Computed values

According to r2SCAN, a neutral vacant Y site (VY) (site 1 of 2) in Y3MoC3 (space group Cmcm, No. 63) (28-atom cell) has a mean outward shift of the defect site's first shell of neighbours of 0.135 Å and a largest shift of a host atom of 0.198 Å.

At the r2SCAN level, neutral Pd on the Zr site (PdZr) (13-fold site) in Zr4PdAg (space group P4/mmm, No. 123) (24-atom cell) shows a mean outward shift of the defect site's first shell of neighbours of -0.013 Å and a largest shift of a host atom of 0.194 Å.

According to r2SCAN, a neutral Cr vacancy in HfCrAl4 (space group Pmma) (24-atom cell) has a mean outward shift of the defect site's first shell of neighbours of -0.059 Å and a largest shift of a host atom of 0.272 Å.

At the r2SCAN level, a neutral vacant Hf site (VHf) in Sr2HfAlO6 (space group Fm-3m, No. 225) (40-atom cell) shows a mean outward shift of the defect site's first shell of neighbours of 0.070 Å and a largest shift of a host atom of 0.239 Å.

At the r2SCAN level, a neutral vacant In site (VIn) in InAl3P3Sb (space group R3m, No. 160) (32-atom cell) shows a mean outward shift of the defect site's first shell of neighbours of -0.151 Å and a largest shift of a host atom of 0.232 Å.

At the HSE06 level, a neutral vacant S site (VS) (site 1 of 7) in MgCd2Zn4S7 (space group Cm, No. 8) (28-atom cell) shows a mean outward shift of the defect site's first shell of neighbours of -0.140 Å and a largest shift of a host atom of 0.569 Å.

According to r2SCAN, a neutral vacant Ga site (VGa) (site 3 of 3) in Sr2PtPd3Ga4 (space group P-4m2, No. 115) (30-atom cell) has a mean outward shift of the defect site's first shell of neighbours of -0.043 Å and a largest shift of a host atom of 0.537 Å.

At the r2SCAN level, a neutral vacant In site (VIn) (site 2 of 5) in In5Al3P7As (space group R3m, No. 160) (64-atom cell) shows a mean outward shift of the defect site's first shell of neighbours of -0.124 Å and a largest shift of a host atom of 0.199 Å.

At the r2SCAN level, a neutral vacant Rh site (VRh) (site 2 of 3) in WRh3 (space group C2/m, No. 12) (32-atom cell) shows a mean outward shift of the defect site's first shell of neighbours of -0.044 Å and a largest shift of a host atom of 0.089 Å.

At the PBEsol level, neutral Mn on the P site (MnP) in BaMnPF (space group P4/nmm, No. 129) (32-atom cell) shows a mean outward shift of the defect site's first shell of neighbours of 0.082 Å and a largest shift of a host atom of 0.084 Å.

According to r2SCAN, a neutral N vacancy (site 2 of 6) in Ga3AlN3P (space group P3m1) (48-atom cell) has a mean outward shift of the defect site's first shell of neighbours of 0.038 Å and a largest shift of a host atom of 0.145 Å.

According to r2SCAN, a neutral vacant Te site (VTe) in NaInSeTe (space group Cc, No. 9) (32-atom cell) has a mean outward shift of the defect site's first shell of neighbours of -0.406 Å and a largest shift of a host atom of 1.350 Å.

At the r2SCAN level, a neutral vacant Al site (VAl) (next to 8 Al and 6 Cr) in Cr3Al4 (space group I4/mmm, No. 139) (35-atom cell) (remark: doubtful) shows a mean outward shift of the defect site's first shell of neighbours of -0.021 Å and a largest shift of a host atom of 0.125 Å.

According to r2SCAN, neutral Sc on the Pd site (ScPd) in Sc4PdNi2Ag (space group R-3m, No. 166) (32-atom cell) has a mean outward shift of the defect site's first shell of neighbours of 0.103 Å and a largest shift of a host atom of 0.169 Å.

At the r2SCAN level, neutral Zr on the Fe site (ZrFe) in Zr2Fe3Ge (space group P6_3/mmc, No. 194) (36-atom cell) shows a mean outward shift of the defect site's first shell of neighbours of 0.083 Å and a largest shift of a host atom of 0.113 Å.

According to PBEsol, a neutral vacant Cr site (Va_Cr) in VCrPd6 (space group P4/mmm, No. 123) (32-atom cell) has a mean outward shift of the defect site's first shell of neighbours of 0.004 Å and a largest shift of a host atom of 0.038 Å.